DFT results

## RuPdGe₂ (space group Pmc2₁, No. 26)
PET-OMAD-S (machine-learned potential) results
unit cell volume: 120.2 Å³
number of formula units Z: 2

## Y₂IrGe (space group Amm2, No. 38)
r2SCAN results
cell volume V: 177.9 Å³
number of formula units Z: 2

## CdHgZn2S4 (space group Cm)
SevenNet-0 (machine-learned potential) results
unit-cell volume (16 atoms): 372.9 Å³

## Sn₃Si₅ (space group Cm, No. 8)
PBEsol results
conventional cell volume (16 atoms): 399.1 Å³

## CaPbZr₂O₆ (space group Pmm2, No. 25)
WC results
unit cell volume (10 atoms): 142.4 Å³

## Zr₂Pt₂GaAl (space group P6̄m2, No. 187)
PBEsol results
unit cell volume (6 atoms): 100.6 Å³

## bct In
PET-OMat-S (machine-learned potential) results
volume of the unit cell: 55.02 Å³
number of atoms in the cell: 2

## Dy₂O₃ (space group R3̄, No. 148)
r2SCAN results
volume of the conventional unit cell (hexagonal axes, Z = 6): 462.0 Å³